InAl2NP2 [Imm2], biaxially strained by +1.5% in the (001) plane
functional: PBE0-1/3
calculated band gap: 2.96 eV